First-principles data

Crystal & Space group & Theory & Result \\
\hline
ZnAlAsSe & Pmn21 & DFT (r2SCAN) & net spin moment 0.00 μB per atom \\
Ba6Nb5S17 & P1 & r2SCAN+rVV10 & shortest Nb–S bond length 2.28 Å; shortest Ba–S bond length 3.24 Å \\